Zr2FeNiSb2 (zirconium iron nickel antimonide) in No. 160 by HSE06 -> calculated direct band gap 1.58 eV, calculated fundamental gap including spin–orbit effects 1.35 eV, calculated lowest direct bandgap including spin-orbit interaction 1.58 eV
RbV3O8 (rubidium vanadium oxide) in No. 11 by r²SCAN -> calculated direct band gap 2.47 eV
C2Na2NiO6 in No. 148 by HSE06 -> calculated direct band gap 5.17 eV
Rb2KGdCl6 (rubidium potassium gadolinium chloride) in No. 225 by r²SCAN+rVV10 -> calculated direct band gap 4.63 eV
F12Ge5 in No. 14 by r²SCAN+rVV10 -> calculated direct band gap 5.01 eV
Cs3La2US6 (cesium lanthanum uranium sulfide) in No. 12 by r²SCAN+rVV10 -> calculated direct band gap 0.24 eV, calculated fundamental gap including spin–orbit effects 0.14 eV
Ga3AlP4 (gallium aluminum phosphide) in No. 121 by HSE06 -> calculated direct band gap 2.30 eV, calculated fundamental gap including spin–orbit effects 2.25 eV
BaAgAs in I41md by HSE06 -> calculated direct band gap 0.62 eV, calculated fundamental gap including spin–orbit effects 0.54 eV, calculated lowest direct bandgap including spin-orbit interaction 0.61 eV